Simulation summary

[LDA] IrPt2Fe (space group Pmmm) (remark: not the ground state): total magnetic moment = 2.91 μB per formula unit
[r²SCAN+rVV10] Ac2Ni2Br (space group P-6m2): magnetic moment = 0.00 μB/formula unit
[r2SCAN] Y8La (space group Fmm2, orthorhombic): magnetic moment = 2.05 μB per formula unit
[r²SCAN+rVV10] FeSe2 (space group Pa-3): net magnetic moment per formula unit = 0.00 μB
[r2SCAN] KB2H7 (space group Imm2, orthorhombic): total magnetic moment = 0.00 μB/formula unit
[r²SCAN+rVV10] Ti4MgTe8 (space group R-3m, rhombohedral): total spin moment = 2.15 μB per formula unit
[HSEsol] VHf15O32 (space group Cm, monoclinic) (remark: the magnetic order is undecided): total spin moment = 1.00 μB per formula unit
[rev-vdW-DF2] VMo2TaTe8 (space group P3m1) (remark: another spin order may be lower): total magnetic moment per formula unit = 0.80 μB